Computed values

| Crystal | Space group | Case | Theory | Remark | Result |
|---|---|---|---|---|---|
| hafnium zirconium oxide (Hf7ZrO16) | P1, No. 1 | zirconium vacancy, at the chemical potential limit most favorable to the defect | r2SCAN with HSE06 band edges | - | formation energy with Fermi level at valence band top (charge +3) 4.24 eV; formation energy with Fermi level at valence band top (charge +1) 5.62 eV; formation energy with Fermi level at valence band top (charge 0) 6.65 eV; formation energy with Fermi level at valence band top (charge -1) 8.23 eV; formation energy with Fermi level at valence band top (charge -2) 9.95 eV; formation energy with Fermi level at valence band top (charge -3) 11.55 eV |
| Cs2ZnPH | P21/m, No. 11 | - | r2SCAN+rVV10 | - | mean Bader charge (Cs) 0.73 e; mean Bader charge (Zn) 0.45 e; mean Bader charge (P) -1.33 e; mean Bader charge (H) -0.57 e |
| potassium strontium copper chloride (KSr3Cu4Cl12) | R32, No. 155 | - | r2SCAN+U+rVV10 | - | mean Bader charge (K) 0.89 e; mean Bader charge (Sr) 1.63 e; mean Bader charge (Cu) 0.72 e; mean Bader charge (Cl) -0.72 e |
| a-Fe–B–P (77 at.% Fe, 14 at.% B and 9 at.% P) | - | - | r2SCAN | a learned potential made the glass | density 7.153 g/cm³; mean coordination 11.985; mean bond length 2.489 Å; formation energy -0.038 eV/atom |
| sodium magnesium neptunium selenide (Na2MgNpSe4) | P2/m, No. 10 | - | r2SCAN | - | electrons per atom (filled shells, Np 6d) 2.3; electrons per atom (filled shells, Np 5f) 4.0; band centre from the valence band top (filled shells, Np 5f) -0.77 eV; electrons per atom (filled shells, Se 4p) 4.9; band centre from the valence band top (filled shells, Se 4p) -1.76 eV |
| SrHfCu10 intermetallic | Pmmm, No. 47 | - | r2SCAN | - | width of hyperbolic range 0.00 eV; mean interband ε2 from 800 to 2500 nm 45 |
| Cu2B2SSe3 | P1 | C2 order with 50% unlike pairs | M06-SX | - | theoretical band gap 2.57 eV |
| cadmium oxide (CdO) | P63mc, No. 186 | - | r2SCAN | - | hole mass (in the ab plane) 1.8 m_e; hole mass (along c) 2.6 m_e |
| palladium silver telluride (Pd4AgTe) | P21/m, No. 11 | - | r2SCAN | - | interband ε2 (0.5 eV) 74; interband ε2 (0.75 eV) 49; interband ε2 (1 eV) 37; interband ε2 (1.25 eV) 28; interband ε2 (1.5 eV) 25; interband ε2 (2 eV) 17 |
| SrZn(SeO4)2 | R-3 | holes | r2SCAN + SOC | The holes are so heavy that they may hop rather than move in bands, which the calculation assumes | Seebeck coefficient at 900 K (doping 1e+18 per cm³) 894 μV/K; Seebeck coefficient at 900 K (doping 1e+19 per cm³) 696 μV/K; Seebeck coefficient at 900 K (doping 1e+20 per cm³) 498 μV/K; Seebeck coefficient at 900 K (doping 1e+21 per cm³) 299 μV/K |
| hafnium zirconium gallium nitride (Hf2ZrGaN) | Cmcm, No. 63 | - | r2SCAN | - | colour CIELAB (L*) 74; colour CIELAB (a*) 1; colour CIELAB (b*) 2; colour CIELAB (C*) 2 |
| α-CoC2O4·2H2O | - | - | r2SCAN+U+rVV10 | - | energy above hull 41 meV/atom; density 2.61 g/cm³ |
| lanthanum cobalt germanide (La2CoGe) | P21/m, No. 11 | - | r2SCAN | - | nearest neighbours (Co–Ge) 2.65 Å; nearest neighbours (La–Co) 3.07 Å |
| Na11LiCd6Ge6S24 | P1 | - | r2SCAN+rVV10 | - | density 3.02 g/cm³; energy above competing phases 26 meV/atom; cohesive energy 3.42 eV/atom |
| Sr6In5Ga intermetallic | Cmmm, No. 65 | - | r2SCAN | - | width of hyperbolic range 0.00 eV; mean interband ε2 from 800 to 2500 nm 16 |
| FeSbO4 | I-4m2, No. 119 | - | r2SCAN+U | - | bulk modulus 165 GPa |
| LiAgUTe3 | Cmcm | - | r2SCAN+rVV10 | - | energy above hull 66 meV/atom; cohesive energy 3.82 eV/atom; density 6.94 g/cm³; formation energy with spin-orbit coupling -0.767 eV/atom |
| Ti2TaPt | Ama2 | - | r2SCAN | - | resistivity times mean free path along worst axis 16.4 ×10⁻¹⁶ Ω m² |
| lanthanum sulfide (La5S8) | I-4, No. 82 | - | r2SCAN+rVV10 | - | electrons per atom (filled shells, La 5d) 1.8; electrons per atom (filled shells, La 4f) 0.2; band centre from the Fermi level (filled shells, La 4f) -1.49 eV; electrons per atom (filled shells, S 3p) 4.7; band centre from the Fermi level (filled shells, S 3p) -1.95 eV |
| SrAg2GeO4 | I222, No. 23 | - | LDA | doubtful: it includes the strain energy of another functional's geometry | formation energy -1.58 eV/atom |
| hafnium silicide (Hf2Si) | P-62m, No. 189 | (10-10) face, 18.8 Å thick layer | PBEsol | - | density of states within about 0.2 eV of the Fermi level 0.675 states/eV per atom |
| melt-quenched amorphous Si–As–Te (10 at.% Si, 15 at.% As and 75 at.% Te) | - | - | r2SCAN+rVV10 | a learned potential made the glass | harmonic heat capacity (500 K) 0.224 J/(g K); harmonic heat capacity (600 K) 0.225 J/(g K) |
| barium tantalum tin oxide (Ba2TaSnO6) | Fm-3m, No. 225 | - | SCAN+rVV10 | - | theoretical band gap 0.00 eV |
| Li3YP2 | P-3m1 | - | PBEsol | - | shear modulus (Hill average) 56.36 GPa; Young's modulus (Hill average) 131.4 GPa; elastic constant C11 150.0 GPa; elastic constant C12 27.19 GPa; elastic constant C13 24.36 GPa; elastic constant C33 138.9 GPa |